Simulation summary

With DFT-HSE06, we obtain for monoclinic NiP2O6 (space group C2/c) an electronic permittivity of 2.79, a refractive index of 1.67, a birefringence of 0.018, a reflectance below the gap of 0.063 and an electronic polarisability of 8.91 Å³ per formula unit.

With DFT-HSE06, we obtain for monoclinic VSbSe4 (space group C2/m) an electronic permittivity of 12.5, a refractive index of 3.54, a birefringence of 1.171, a reflectance below the gap of 0.313 and an electronic polarisability of 27.7 Å³ per formula unit.

With DFT-r2SCAN, we obtain for orthorhombic BeHg2Te3 (space group Imm2) an electronic permittivity of 10.97, a lowest optical vibration at Γ of 22 cm⁻¹, a highest vibration at Γ, with the longitudinal shift of 441 cm⁻¹ and a mean frequency of the polar vibrations of 65 cm⁻¹.

Calculations on orthorhombic SnOF2 (space group Pca21) with DFT-HSE06 yield an electronic permittivity of 2.83, a refractive index of 1.68, a birefringence of 0.121, a reflectance below the gap of 0.065 and an electronic polarisability of 4.52 Å³ per formula unit.